crystal & symmetry & system & theory & average lattice thermal conductivity at 300 K (HSE06) [W/(m·K)] & κ_L along the lowest-κ direction at 300 K (HSE06, BTE) [W/(m·K)] & HSE06 Boltzmann-transport lattice thermal conductivity anisotropy (highest/lowest direction) at 300 K & mean frequency-normalised phonon linewidth at 300 K from HSE06 Boltzmann transport [%] & coherence fraction κ_C/κ_L at 300 K (HSE06, BTE) [%] \\
\hline
Ga4GeSb2Te & I-4 & temperature: 300 & Boltzmann equation in the hybrid HSE06 & 12.75 & 11.26 & 1.20 & 0.73 & 0.67 \\